{"formula": "TlI-type AgCl", "experiment": "AgCl (cubic, Fm-3m): formation enthalpy -127 kJ/mol (293 K)", "xc": "r2SCAN", "formation energy per atom [eV/atom]": -0.61}
{"formula": "SrIn2Se4", "sg": "Fddd", "case": "strontium monovacancy (V_Sr), on the 8b lattice site at 0.12, 0.12, 0.62", "xc": "r²SCAN+rVV10 with HSE06 band edges", "free-to-bound emission linewidth at 300 K (electron capture in charge state -1) [eV]": 0.37}